Calculated properties

Task: estimate the r²SCAN+D3(BJ) result for trigonal Zr2SnS2Se4 [P3m1, No. 156].
Answer: unit cell volume (Z = 1) 223.6 Å³

Q: What does r2SCAN give for tetragonal V5Ge2Si [I4/mcm, No. 140]?
A: The unit cell volume (Z = 4) is 429.8 Å³.